DFT results

PBE+D3(BJ) gives monoclinic vanadium platinum sulfide (VPtS$_{4}$) in P2/m (remark: another spin order may be lower) a magnetic moment of 1.08 μB/formula unit.
DFT (r2SCAN) predicts that rhombohedral barium iridium oxide (Ba$_{4}$IrO$_{6}$) in R$\bar{3}$c has a magnetic moment per formula unit of 0.00 μB.
r2SCAN+U predicts that triclinic K$_{5}$NaNi$_{5}$(P$_{2}$O$_{7}$)$_{4}$ in P1 (remark: the magnetic order is undecided) has a total magnetic moment of 2.00 μB/formula unit.
r2SCAN+rVV10 gives rhombohedral zirconium telluride (Zr$_{3}$Te$_{4}$) in R$\bar{3}$m a total magnetic moment of 0.00 μB per formula unit.
r2SCAN+U+rVV10 gives triclinic PbCuAsO$_{4}$ in P$\bar{1}$ a total spin moment per formula unit of 0.00 μB.
DFT-PBE predicts that Cs2Zn3Te4 in Ibam has a total spin moment of 0.00 μB per formula unit.
DFT (r2SCAN) predicts that hexagonal intermetallic Y$_{6}$NiGa$_{2}$ in P$\bar{6}$2m has a total spin moment of 2.91 μB/formula unit.
DFT (r2SCAN) predicts that tetragonal intermetallic Ti$_{3}$CrRu$_{4}$ in P4/mmm (remark: other calculations of this phase find no net moment) has a total magnetic moment of 2.20 μB per formula unit.